formula; space group; system; experimental value; functional; remark; result
Ca2PdZn4Ga3; P-4m2; -; -; DFT (r2SCAN); -; "ν 0.36; mass density 5.82 g/cm³; bulk modulus 69.9 GPa"
SrTcMnP2; I-4m2; -; -; DFT (r2SCAN); -; "EFG Vzz (Sr) -3.63 ×10²¹ V/m²; asymmetry parameter η of the Sr EFG tensor 0.00; magnitude of e²qQ/h at the Sr site 26.8 MHz; highest NQR transition frequency for Sr 4.46 MHz; EFG Vzz (Tc) 2.53 ×10²¹ V/m²; asymmetry parameter η of the Tc EFG tensor 0.00"
AlLa2; P4/mmm; -; -; DFT-PBEsol; -; ΔHf -0.21 eV/atom
Ca11Pd4Ag9; Cmmm; -; -; DFT (r2SCAN); -; bulk resistivity times mean free path along the axis where the product is largest 26.3 ×10⁻¹⁶ Ω m²
TlBa2BiO6; C2/m; -; -; hybrid DFT (HSE06); -; "calculated minimum direct band gap 0.54 eV; calculated E_gap with SO coupling 0.52 eV; calculated SOC-corrected minimum direct gap 0.52 eV"
La3B2N5; P21/c; -; -; DFT (r2SCAN); -; bulk modulus 131 GPa
HgSbP; P3m1; T = 300 K; -; r2SCAN+rVV10; -; "cutoff frequency for 50% of the phonon heat transport 41 cm^-1; cutoff frequency for 90% of the phonon heat transport 216 cm^-1"
SrAs3; C2/m; -; -; r2SCAN+rVV10; -; ΔHf -0.75 eV/atom
YZrF7; P21; p-type carriers; -; HSE06 + SOC; The holes are so heavy that they may hop rather than move in bands, which the calculation assumes; "Seebeck coefficient at 900 K and a carrier concentration of 1e+18 cm⁻³ 844 uV/K; Seebeck coefficient at 900 K and a carrier concentration of 1e+19 cm⁻³ 646 uV/K; Seebeck coefficient at 900 K and a carrier concentration of 1e+20 cm⁻³ 448 uV/K; Seebeck coefficient at 900 K and a carrier concentration of 1e+21 cm⁻³ 252 uV/K"
Ca2RhCuGa; Imm2; -; -; DFT (r2SCAN); -; "spectral width of the hyperbolic regime 0.00 eV; absorptive part ε2 of the interband dielectric function averaged from 800 to 2500 nm 29"
HgZnNiF6; P-31c; -; -; r2SCAN+U; -; "avg. Bader vol. (Hg) 18.3 Å3; avg. Bader vol. (Zn) 8.5 Å3; avg. Bader vol. (Ni) 8.7 Å3; avg. Bader vol. (F) 13.6 Å3"
ordered ZrTe0.5Se0.5; P-6m2; -; -; HSE03; -; "density of states N(E) averaged over approximately EF ± 0.2 eV 0.299 states/eV per atom; mean Fermi velocity ⟨vF⟩ 4.038 10⁵ m/s"
Sr7CaPt2O12; R32; -; -; DFT (r2SCAN); -; static k value 13.3
KRbCaZn2Se4; Cm; -; -; DFT-PBEsol; -; conduction-band effective mass 0.21 m_e
Sr3Ag7In2; R-3m; -; -; DFT (r2SCAN); -; bulk resistivity times mean free path along the axis where the product is largest 22.4 ×10⁻¹⁶ Ω m²
Zr8NbBi2; C2/m; -; -; DFT (r2SCAN); -; ΔHf -0.15 eV/atom
LaPtSnSi; Cmcm; on the lattice of LaPtGeSi; -; BEEF-vdW; -; density of states N(E) averaged over approximately EF ± 0.2 eV 0.373 states/eV per atom
ZrNiSn half-Heusler; -; -; -; DFT-PBEsol; -; ΔHf -0.75 eV/atom
ordered Sr0.05Ca0.95; P4/mmm; -; -; DFT (r2SCAN); -; "EFG Vzz (Sr) 0.20 ×10²¹ V/m²; asymmetry parameter η of the Sr EFG tensor 0.00; magnitude of e²qQ/h at the Sr site 1.49 MHz; highest NQR transition frequency for Sr 0.248 MHz"
Na2MnSnO4; P2/m; -; -; r2SCAN+U; -; "mass density 4.96 g/cm³; E_compound − E_competing phases 17 meV/atom"
Li5TlO4; P42/nmc; interstitial O, in the growth that favours it most; -; r2SCAN with HSE06 band edges; -; formation energy with the Fermi level at midgap 2.11 eV
rock-salt BaO; Fm-3m; -; shear modulus 35.55 GPa (rock salt, single crystal, 298 K, Hill average from single-crystal constants, ultrasonic pulse); r2SCAN+rVV10; -; "shear modulus 38 GPa; Young's modulus of elasticity 99 GPa"
CdZn4Se4S; I-4; temperature: 300; -; DFT (r2SCAN); -; "lattice thermal conductivity along the most conductive direction at 300 K (BTE, r2SCAN) 7.88 W/(m K); κL (avg., isotopically pure, 300 K, r2SCAN-BTE) 7.88 W/(m K); Γ_4ph/Γ_total of heat-carrying phonons at 300 K (r2SCAN, BTE) 11.9 %; Λ at κ_cum/κL = 0.5 (r2SCAN phonon BTE, 300 K) 198.6 nm; lattice thermal conductivity along the a axis at 300 K from the Boltzmann transport equation with r2SCAN 7.88 W/(m K); b-axis κl at T = 300 K obtained by solving the BTE with the r²SCAN functional 7.88 W/(m K)"
Hg0.375Mg0.625S0.9375Se0.0625/ZnCdS (Zn fraction 0.125), (001) orientation, at the in-plane lattice constant of Zn0.5625Mg0.4375Se; -; -; -; HSE06 + SOC; -; "conduction-band offset (Zn0.125Cd0.875S minus Hg0.375Mg0.625S0.9375Se0.0625) -0.0632 eV; valence-band offset (Hg0.375Mg0.625S0.9375Se0.0625 minus Zn0.125Cd0.875S) -0.0690 eV; calculated band gap Eg of Hg0.375Mg0.625S0.9375Se0.0625 2.32 eV; calculated band gap Eg of Zn0.125Cd0.875S 2.19 eV"